Al4NiCo3 (Im-3m, #229) by PBE (remark: doubtful: it includes the strain energy of another functional's geometry) => energy of mixing ΔE_mix (reference states: NiAl and CoAl, both in space group Pm-3m) 12.85 meV/atom